When W4STe7 (P3m1) is calculated with r2SCAN+rVV10, the isotropic shear modulus μ (Hill approximation) is 33.63 GPa, the Hill-averaged Young's modulus is 79.84 GPa, the elastic stiffness c11 is 150.7 GPa, the elastic stiffness c12 is 27.59 GPa, the elastic stiffness c13 is 11.47 GPa and the elastic stiffness c33 is 45.69 GPa. When rhombohedral Y₂O₃ (R3̄c, rhombohedral) is calculated with PET-OMAD-S (machine-learned potential), the isotropic shear modulus μ (Hill approximation) is 83.66 GPa, the Hill-averaged Young's modulus is 210.4 GPa, the elastic stiffness c11 is 273.8 GPa, the elastic stiffness c12 is 142.1 GPa, the elastic stiffness c13 is 60.78 GPa and the elastic stiffness c33 is 245.0 GPa. Experimentally, Y2O3 (Ia-3) has a shear modulus of 67 GPa and a Young's modulus of 172 GPa (ceramic, 298 K). We ran PET-OMAD-S (machine-learned potential) on WV3C4 (P-6m2) and found that its isotropic shear modulus μ (Hill approximation) is 193.3 GPa, its Hill-averaged Young's modulus is 477.8 GPa, its elastic stiffness c11 is 530.5 GPa, its elastic stiffness c12 is 144.2 GPa, its elastic stiffness c13 is 167.0 GPa and its elastic stiffness c33 is 732.5 GPa. When tetragonal CrMnAl₂ (P4mm, tetragonal) is calculated with PET-OMat-S (machine-learned potential), the isotropic shear modulus μ (Hill approximation) is 111.1 GPa, the Hill-averaged Young's modulus is 273.4 GPa, the elastic stiffness c11 is 290.0 GPa, the elastic stiffness c12 is 136.6 GPa, the elastic stiffness c13 is 117.1 GPa and the elastic stiffness c33 is 219.7 GPa. When trigonal Ga₅Al₃Sb₈ (P3m1, trigonal) is calculated with DFT (PBEsol), the isotropic shear modulus μ (Hill approximation) is 29.85 GPa, the Hill-averaged Young's modulus is 75.28 GPa, the elastic stiffness c11 is 97.00 GPa, the elastic stiffness c12 is 34.85 GPa and the elastic stiffness c13 is 24.04 GPa. When triclinic La₄CoNi₃O₁₀ (P1̄, triclinic) is calculated with MACE-MPA-0 (machine-learned potential), the isotropic shear modulus μ (Hill approximation) is 33.38 GPa, the Hill-averaged Young's modulus is 90.88 GPa, the maximum zone-centre vibrational frequency of the computational cell is 556.8 1/cm, the enthalpy of mixing ΔH_mix from the C2/c end members La₂Ni₂O₅ and La₂Co₂O₅ is -4.270 meV atom⁻¹, the Poisson's ratio (Hill) is 0.361 and the longitudinal wave velocity of the polycrystalline aggregate is 4.850 km s⁻¹. We ran GAM on cubic NbOsSb (F4̄3m, cubic) and found that its isotropic shear modulus μ (Hill approximation) is 77.15 GPa, its Hill-averaged Young's modulus is 201.8 GPa, its elastic stiffness c11 is 267.8 GPa, its elastic stiffness c12 is 128.1 GPa and its elastic stiffness c44 is 82.46 GPa. When tetragonal Sc₂TaTi₃Fe₆ (I4mm, tetragonal) is calculated with PET-OMat-S (machine-learned potential), the isotropic shear modulus μ (Hill approximation) is 81.21 GPa, the Hill-averaged Young's modulus is 208.8 GPa, the maximum zone-centre vibrational frequency of the computational cell is 342.0 1/cm, the enthalpy of mixing ΔH_mix from the P4/mmm end members ScTi₂Fe₃ and ScTa₂Fe₃ is -15.13 meV atom⁻¹, the Poisson's ratio (Hill) is 0.286 and the longitudinal wave velocity of the polycrystalline aggregate is 6.004 km s⁻¹. We ran PET-OMAD-S (machine-learned potential) on tetragonal Ba₂Ag₄InGe₃ (P4̄m2, tetragonal) and found that its isotropic shear modulus μ (Hill approximation) is 24.31 GPa, its Hill-averaged Young's modulus is 64.32 GPa, its elastic stiffness c11 is 93.25 GPa, its elastic stiffness c12 is 28.83 GPa, its elastic stiffness c13 is 54.50 GPa and its elastic stiffness c33 is 86.65 GPa. We ran MACE-MPA-0 (machine-learned potential) on MoMnIr2 (P4/mmm) and found that its isotropic shear modulus μ (Hill approximation) is 169.0 GPa, its Hill-averaged Young's modulus is 415.3 GPa, its elastic stiffness c11 is 396.7 GPa, its elastic stiffness c12 is 160.5 GPa, its elastic stiffness c13 is 173.4 GPa and its elastic stiffness c33 is 506.3 GPa. When cubic TiMo₂ (Fd3̄m, cubic) is calculated with SevenNet-l3i5 (machine-learned potential), the isotropic shear modulus μ (Hill approximation) is 40.23 GPa, the Hill-averaged Young's modulus is 113.2 GPa, the elastic stiffness c11 is 240.1 GPa, the elastic stiffness c12 is 184.9 GPa, the elastic stiffness c44 is 51.82 GPa and the Poisson's ratio (Hill) is 0.407. We ran DFT (PBEsol) on tetragonal ZnSc₂SnN₄ (I4̄, tetragonal) and found that its isotropic shear modulus μ (Hill approximation) is 46.45 GPa, its Hill-averaged Young's modulus is 125.9 GPa, its elastic stiffness c11 is 179.9 GPa, its elastic stiffness c12 is 127.3 GPa and its elastic stiffness c13 is 129.1 GPa. We ran PET-OMat-S (machine-learned potential) on orthorhombic ZrTa₂C (Cmmm, orthorhombic) and found that its isotropic shear modulus μ (Hill approximation) is 61.33 GPa, its Hill-averaged Young's modulus is 165.9 GPa, its Poisson's ratio (Hill) is 0.352, its longitudinal wave velocity of the polycrystalline aggregate is 4.787 km s⁻¹, its transverse acoustic velocity vT in polycrystalline form is 2.284 km s⁻¹ and its Debye temperature (elastic) is 300.9 K. When Ba3CdN2O (P4/mmm) is calculated with DFT (PBEsol), the isotropic shear modulus μ (Hill approximation) is 31.14 GPa, the Hill-averaged Young's modulus is 79.99 GPa, the elastic stiffness c11 is 92.76 GPa, the elastic stiffness c12 is 35.25 GPa and the elastic stiffness c13 is 39.78 GPa. When monoclinic CaCdAl₈O₁₄ (C2, monoclinic) is calculated with MACE-MPA-0 (machine-learned potential), the isotropic shear modulus μ (Hill approximation) is 45.72 GPa, the Hill-averaged Young's modulus is 121.0 GPa, the maximum zone-centre vibrational frequency of the computational cell is 880.0 1/cm, the Poisson's ratio (Hill) is 0.324, the longitudinal wave velocity of the polycrystalline aggregate is 7.373 km s⁻¹ and the transverse acoustic velocity vT in polycrystalline form is 3.765 km s⁻¹. We ran PET-OMat-S (machine-learned potential) on MgCoNi2C (P4/mmm) and found that its isotropic shear modulus μ (Hill approximation) is 78.91 GPa, its Hill-averaged Young's modulus is 206.8 GPa, its elastic stiffness c11 is 324.2 GPa, its elastic stiffness c12 is 108.7 GPa, its elastic stiffness c13 is 99.64 GPa and its elastic stiffness c33 is 374.8 GPa. We ran PET-OMat-S (machine-learned potential) on rhombohedral Sn₃SiO₈ (R3̄, rhombohedral) and found that its isotropic shear modulus μ (Hill approximation) is 111.0 GPa, its Hill-averaged Young's modulus is 284.2 GPa, its elastic stiffness c11 is 391.5 GPa, its elastic stiffness c12 is 160.0 GPa, its elastic stiffness c13 is 104.2 GPa and its elastic stiffness c33 is 424.1 GPa. When orthorhombic Cu₂SnSb (Amm2, orthorhombic) is calculated with PET-OMat-S (machine-learned potential), the isotropic shear modulus μ (Hill approximation) is 22.53 GPa, the Hill-averaged Young's modulus is 61.35 GPa, the maximum zone-centre vibrational frequency of the computational cell is 174.9 1/cm, the Poisson's ratio (Hill) is 0.361, the longitudinal wave velocity of the polycrystalline aggregate is 3.580 km s⁻¹ and the transverse acoustic velocity vT in polycrystalline form is 1.668 km s⁻¹. We ran SevenNet-l3i5 (machine-learned potential) on triclinic LiBaBiICl₅ (P1, triclinic) and found that its isotropic shear modulus μ (Hill approximation) is 7.27 GPa, its Hill-averaged Young's modulus is 19.48 GPa, its maximum zone-centre vibrational frequency of the computational cell is 235.6 1/cm, its enthalpy of mixing ΔH_mix from the P312 end members LiBaBiCl₆ and LiBaBiI₆ is -0.501 meV atom⁻¹, its Poisson's ratio (Hill) is 0.339 and its longitudinal wave velocity of the polycrystalline aggregate is 2.838 km s⁻¹. When tetragonal Mg₃Co₂Ga (P4/mmm, tetragonal) is calculated with SevenNet-l3i5 (machine-learned potential), the isotropic shear modulus μ (Hill approximation) is 20.90 GPa, the Hill-averaged Young's modulus is 56.57 GPa, the elastic stiffness c11 is 80.83 GPa, the elastic stiffness c12 is 68.28 GPa, the elastic stiffness c13 is 57.19 GPa and the elastic stiffness c33 is 65.58 GPa. When orthorhombic InB₂As₃ (Imm2, orthorhombic) is calculated with DFT (r2SCAN), the isotropic shear modulus μ (Hill approximation) is 71.20 GPa, the Hill-averaged Young's modulus is 172.7 GPa, the Poisson's ratio (Hill) is 0.213, the longitudinal wave velocity of the polycrystalline aggregate is 5.877 km s⁻¹, the transverse acoustic velocity vT in polycrystalline form is 3.550 km s⁻¹ and the Debye temperature (elastic) is 448.4 K. When cubic HfRuFeGa (F4̄3m, cubic) is calculated with SevenNet-l3i5 (machine-learned potential), the isotropic shear modulus μ (Hill approximation) is 32.12 GPa, the Hill-averaged Young's modulus is 89.68 GPa, the elastic stiffness c11 is 168.7 GPa, the elastic stiffness c12 is 131.5 GPa, the elastic stiffness c44 is 46.34 GPa and the Poisson's ratio (Hill) is 0.396. When cubic CaAgSb (F4̄3m, cubic) is calculated with DFT (PBEsol), the isotropic shear modulus μ (Hill approximation) is 28.52 GPa, the Hill-averaged Young's modulus is 73.33 GPa, the elastic stiffness c11 is 87.99 GPa, the elastic stiffness c12 is 41.58 GPa, the elastic stiffness c44 is 32.73 GPa and the Poisson's ratio (Hill) is 0.286. We ran hybrid DFT (HSE06) on rhombohedral BaNiBr₆ (R3̄m, rhombohedral) and found that its isotropic shear modulus μ (Hill approximation) is 5.35 GPa, its Hill-averaged Young's modulus is 13.65 GPa, its elastic stiffness c11 is 8.69 GPa, its elastic stiffness c12 is 4.73 GPa, its elastic stiffness c13 is 10.47 GPa and its elastic stiffness c33 is 56.52 GPa.